Simulation summary

AlScSr3N4 (space group Pnna, No. 52) by r2SCAN → unit cell volume 608.8 Å³, number of formula units Z 4
NbZr2SiO8 (space group P-4m2) by MACE-MPA-0 (machine-learned potential) → unit cell volume 131.4 Å³, number of atoms in the cell 12, volume per atom 10.95 Å³